NiIr2Si2 (P-3m1) by AM05 → conventional cell volume 66.35 Å³, number of atoms in the cell 5
EuAgSbS3 (P21/c) by PBE+U → conventional cell volume (24 atoms) 610.3 Å³
zinc-blende InSb (F-43m) by PET-MAD-S 1.6 (machine-learned potential) → conventional cell volume (8 atoms) 279.8 Å³
orthorhombic lanthanum cobalt silicide LaCoSi₂ (Cmcm) by DFT (r2SCAN) → conventional cell volume 286.6 Å³, number of formula units Z 4, volume per atom 17.91 Å³
PbSnSeTe (P4/mmm) by DFT-PBEsol → conventional cell volume (Z = 1) 120.3 Å³
cubic intermetallic HfZrCr₄ (F4̄3m) by PET-OMat-S (machine-learned potential) → conventional cell volume 359.6 Å³, number of formula units Z 4
TiAu4 (I4/m) by DFT (r2SCAN) → conventional cell volume 170.0 Å³, number of atoms in the cell 10, volume per atom 17.00 Å³
hcp rhenium (P6₃/mmc) by PET-OMat-S (machine-learned potential) → conventional cell volume 30.08 Å³, number of atoms in the cell 2, volume per atom 15.04 Å³
fcc titanium by GFN1-xTB (tight binding) → conventional cell volume 73.33 Å³, number of atoms in the cell 4, volume per atom 18.33 Å³
cubic intermetallic CoCuAl₂ (Fm3̄m) by DFT-PBE → conventional cell volume (Z = 4) 199.8 Å³
RbLuFeO3 (Cmcm) by r2SCAN+U → conventional cell volume (Z = 4) 401.0 Å³, volume per atom 16.71 Å³
NaSrScF6 (P312) by DFT-PBEsol → conventional cell volume 138.8 Å³, number of atoms in the cell 9